Calculated properties

With AM05, we obtain for Zr4CN3 (space group I4/mmm) a volume of the unit cell of 192.2 Å³ and a number of atoms in the cell of 16.
Calculations on Ca2Sn2Se3Te3 (space group No. 8) with GGA-PBEsol yield a unit cell volume of 589.7 Å³ and a number of atoms in the cell of 20.